Simulation summary

Within r2SCAN with HSE06's opening, amorphous SiO2/predominantly crystalline HfO2 with an oxide layer of vanadium at 3.6×10¹⁴ cations/cm² (remark: a learned potential made the glass; this method failed its lab check) is found to have a computed slab band gap of 3.191 eV.